Computed values

* Sc4PdPt2 (I4/mmm): DFT (r2SCAN) density 8.57 g/cc, E_hull (compound itself excluded from the hull) 81 meV atom⁻¹, cohesion energy 5.53 eV per atom, N(EF) 0.49 per eV per atom
* AlWReO8 (P3m1, no. 156): hybrid DFT (HSE06) computed VBM–CBM gap 4.56 eV
* Na2Li2CoTeO6 (C2, no. 5): r2SCAN+U separation of the two highest valence bands in the VBM spin channel 0.05 eV
* Mg4Rh3Cu (I4/mmm), (100) surface, ending in Mg4Rh3Cu over Mg4Rh3Cu: DFT (r2SCAN) mean tensile surface stress (τ11 + τ22)/2 1.3 N/m
* Ba2TaS2Se2 (I4/mmm, no. 139): DFT-PBEsol mean atomic volume 26.2 Å^3/atom
* cinnabar HgTe, [11-20], [0001] shear strain component = +1.2%: DFT (r2SCAN) lowest ω_opt(Γ) (< 0 if imaginary) 20.65 cm⁻¹
* Cs2PtBi2 (Cmcm, no. 63): hybrid DFT (HSE06) mean atomic volume 42.6 Å^3/atom
* CaS3O10 (P21/c, no. 14): DFT (r2SCAN) electron effective mass in a direction tilted 15 degrees from the perpendicular to the ab plane 0.93 m₀, electron effective mass along b 1.1 m₀, effective mass of electrons at an angle of 15° to the crystallographic a axis 1.2 m₀
* amorphous B50Si36Al8Ca6 oxide: r2SCAN+rVV10 (remark: a learned potential made the glass) longitudinal sound velocity vl 4.95 km s⁻¹, shear wave speed 2.93 km s⁻¹
* ordered Ba0.5Ca0.5O (Pnma, no. 62), p-type carriers: r2SCAN + spin-orbit coupling thermoelectric power at room temperature and a carrier density of 1e+18 cm⁻³ 595 μV/K, thermoelectric power at room temperature and a carrier density of 1e+19 cm⁻³ 398 μV/K, thermoelectric power at room temperature and a carrier density of 1e+20 cm⁻³ 211 μV/K, thermoelectric power at room temperature and a carrier density of 1e+21 cm⁻³ 77 μV/K
* Zn2Sc6O (Fm-3m, no. 225): DFT-PBEsol enthalpy of formation -0.84 eV per atom
* MgMnTeO6 (P-31c, no. 163), temp. 300 K: r2SCAN+U median vg (heat carriers, highest-κ direction) 3.2 km s⁻¹, median relaxation time of heat-carrying phonons along the highest-κ direction 11 ps
* Ba2Pt6GaSn (C2/m): DFT (r2SCAN) barium electric field gradient (Vzz) 2.75 ×10²¹ V/m², quadrupole asymmetry parameter for barium 0.36, absolute value of eQV_zz/h at the barium nucleus 15.7 MHz, position of the highest-frequency peak in the barium NQR spectrum 8.02 MHz, gallium electric field gradient (Vzz) -10.9 ×10²¹ V/m², quadrupole asymmetry parameter for gallium 0.04
* SmCrGe3 (P63/mmc, no. 194): DFT (r2SCAN) Fermi-level DOS projected onto Sm 5d orbitals (per eV per Sm atom) 0.21, Fermi-level DOS projected onto Cr 3d orbitals (per eV per Cr atom) 0.42, Fermi-level DOS projected onto Ge 4s orbitals (per eV per Ge atom) 0.027, Fermi-level DOS projected onto Ge 4p orbitals (per eV per Ge atom) 0.12
* Li9CrN5 (P-1): r2SCAN shifted to the HSE06 gap real part of the refractive index at 589 nm with the electric field 28° off the a axis 2.58, index of refraction at 589 nm for light polarized 54° from the c-axis 2.59, principal refractive index at 589 nm (29° from b) 2.64
* BaCd2O3 (P-3m1, no. 164): N12-SX computed VBM–CBM gap 2.17 eV
* ordered PbZr0.75Ti0.25O3 (P1, no. 1), vacancy on the O sublattice (V_O), Wyckoff position 1a at (0.5, 0.91, 0.01), chemical potentials most favourable to the defect: r2SCAN with HSE06 band edges (remark: further charges may be stable) formation energy (EF = Eg/2) 0.82 eV
* CoSn2 (Fm-3m): DFT (LDA) near-Fermi-level density of states (DOS, window half-width ≈ 0.4 eV) 0.632 states/eV per atom
* RaSr3Pb2 (Pmc21, no. 26): DFT (r2SCAN) energy above the convex hull 11 meV atom⁻¹, cohesion energy 2.78 eV per atom, density 5.96 g/cc, E_form (SOC) -0.715 eV per atom
* CsFe(SO4)2 (P-3, no. 147): r2SCAN+U modulus of elasticity in shear 22.9 GPa, modulus of elasticity 54.4 GPa, Poisson ratio 0.19, density 3.43 g/cc, inverse volume compressibility 28.0 GPa, universal anisotropic index 0.85
* ordered PbZr0.5Ti0.5O3 (R3m, no. 160), La on the Pb site (La_Pb), Wyckoff position 3a (0, 0, 0.5): hybrid DFT (HSE06) (remark: further charges may be stable) 0–0 transition energy for hole capture starting from charge state 0 3.32 eV, reorganisation energy λ for hole capture by a centre of charge 0 0.70 eV, average phonon energy for hole capture in charge state 0 81 meV, ΔEb (classical, nonradiative hole capture, q = 0) 2.44 eV, PL peak position for radiative hole capture by the 0 charge state 2.62 eV, luminescence band width at room temperature for capture of a hole by the defect with charge 0 0.59 eV
* K3Sr2RuO6 (C2/m): DFT (r2SCAN) mean combined spin moment of each Ru atom and the polarization it induces 3 Bohr magnetons
* LiPd2Pb (Fm-3m, no. 225): DFT (r2SCAN) interband imaginary permittivity ε″ at 0.5 eV 84, interband imaginary permittivity ε″ at 0.75 eV 23, interband imaginary permittivity ε″ at 1 eV 8.6, interband imaginary permittivity ε″ at 1.25 eV 4.5, interband imaginary permittivity ε″ at 1.5 eV 3.4, interband imaginary permittivity ε″ at 2 eV 4.6
* CsHoCoSe3 (Cmcm, no. 63), temp. 600 K: r2SCAN+rVV10 median vg (heat carriers, highest-κ direction) 1.3 km s⁻¹, median relaxation time of heat-carrying phonons along the highest-κ direction 4.4 ps
* Tl2CrZr2S6 (C2/m): DFT (r2SCAN) enthalpy of formation -1.29 eV per atom
* LiBa2PuO6 (Fm-3m, no. 225): hybrid DFT (HSE06) computed direct gap Eg^dir 3.30 eV
* ordered MgTe0.75Se0.25 (P-4m2, no. 115): GW (G0W0 from r2SCAN) computed direct gap Eg^dir 3.94 eV, Z(VBM) 0.79, Z(CBM) 0.82, computed band-gap energy (incl. SOC) 3.69 eV, computed lowest direct energy gap with spin–orbit effects 3.69 eV
* CaYCuAu (Amm2, no. 38): DFT (r2SCAN) CIELAB lightness L* 81, CIE 1976 a* coordinate 1, CIELAB yellow-blue coordinate b* 13, CIE 1976 a,b chroma 13
* Cs2SrCu2I6 (C2/m, no. 12): r2SCAN+rVV10 energy above the convex hull 68 meV atom⁻¹, cohesion energy 3.06 eV per atom, density 4.45 g/cc, E_form (SOC) -1.185 eV per atom
* non-crystalline Al2O3, Cd on the Al site (Cd_Al), average over sites, Fermi level at the valence band maximum, relative to hcp Cd and fcc Al metals: DFT (r2SCAN) (remark: the same calculation in HSE06 failed its lab check; a learned potential made the glass) E_f (q = 0) 7.24 eV, E_f (q = -1) 7.72 eV
* Mg2(BO3)F (Pnma): DD-r2SCANH computed VBM–CBM gap 9.09 eV
* Ca3(PO4)2 (R-3m, no. 166): GW (G0W0 from r2SCAN) computed VBM–CBM gap 8.91 eV